Calculated properties

Calculations on Ca2HfTiO6 (space group P2_1/c) with r²SCAN yield an elastic constant (C44) of 112 GPa, an elastic constant (C55) of 97.8 GPa, an elastic constant (C66) of 109 GPa, an elastic constant (C15) of 2.1 GPa, an elastic constant (C25) of 5.9 GPa and an elastic constant (C35) of -7.1 GPa.
With r²SCAN, we obtain for Ba2Mg6In (space group C2/m) a computed band gap of 0.00 eV.
Calculations on the Ti_Pt defect (next to 2 Cu and 10 Pt) in Pt7Cu (space group Fm-3m) (1-in-28 replacement) with HSE06 yield a density of states within about 0.4 eV of the Fermi level of 0.707 states/eV per atom.
With r2SCAN+rVV10 with HSE06 band edges, we obtain for the Fm-3m PbTe(100)/Fm-3m Cs2PbCl6(100) interface a valence offset (film less substrate) of 2.28 eV and a conduction offset (film less substrate) of 0.244 eV.
Calculations on zinc(II) sulfide (space group P3m1) with r²SCAN (remark: signs depend on the cell's orientation) yield an ions' part of the Pockels coefficient (r33) of 0.51 pm/V, an ions' part of the Pockels coefficient (r13) of -0.27 pm/V, an ions' part of the Pockels coefficient (r51) of -0.27 pm/V and an ions' part of the Pockels coefficient (r22) of 0.00 pm/V.
Calculations on BeHgPb2As4 (space group I-42m) (in the BeHgSn2As4 lattice) with PBEsol (remark: without LO-TO splitting) yield a top optical phonon of 532 cm⁻¹.
With HSE06, we obtain for nickel disilicide (space group Pnnm) (remark: without LO-TO splitting) a top optical phonon of 439 cm⁻¹.
Calculations on NaCl-type holmium mononitride with r2SCAN shifted to the HSE06 gap (remark: 4f levels left out) yield a refractive index at long wavelengths of 2.99, an electronic permittivity of 8.94, a refractive index at 589 nm of 2.98, an onset of direct absorption at 1 per μm of 1.36 eV, a computed onset above band gap of 0.47 eV and an onset of direct absorption at 10 per μm of 1.50 eV.
With DD-r2SCANH, we obtain for KB2BiO6 (space group R-3) (in the KB2SbO6 lattice) a computed smallest direct gap of 5.509 eV.
Calculations on SrCaSi2F12 (space group R-3m) (gap: G0W0, wavelength: 157, thickness: 500) with r2SCAN with independent particles and G0W0's gap, at 157 nm yield a refractive index at 157 nm, if that lies below the direct gap of 1.45 and a birefringence at 157 nm, if that lies below the direct gap of 0.021.
With r²SCAN, we obtain for Cu4TeSeS2 (space group I-4) a computed band gap with spin-orbit coupling of 0.00 eV.
With r²SCAN, we obtain for TbPdSb2 (space group P4/nmm) an electrons per atom (filled shells, Sb 5p) of 3.4 and a band centre from the Fermi level (filled shells, Sb 5p) of -3.17 eV.
Calculations on Zr4C2SbSe (space group P-6m2) with PBEsol+SOC yield a root mean square Fermi speed of 0.55 ×10⁶ m/s, a coupling weighted logarithmic mean phonon energy of 18 meV, a coupling weighted root mean square phonon energy of 29 meV, a lambda times mean square phonon energy of 310 meV², a phonon energy below which half of lambda lies of 18 meV and a highest phonon energy of 69 meV.
Calculations on CaGeSe2 (space group Pm) with PBEsol yield an energy of formation of -1.13 eV per atom.
Calculations on holes in Ca3AsCl3 (space group Pm-3m) with HSE06+SOC yield a Seebeck coefficient at 300 K (doping 1e+18 per cm³) of 462 μV/K, a Seebeck coefficient at 300 K (doping 1e+19 per cm³) of 268 μV/K, a Seebeck coefficient at 300 K (doping 1e+20 per cm³) of 105 μV/K and a Seebeck coefficient at 300 K (doping 1e+21 per cm³) of 39 μV/K.
With r²SCAN, we obtain for Zr4NbC5 (space group I4/mmm) a permittivity at 633 nm (ε1) of 7.1 and a permittivity at 633 nm (ε2) of 15.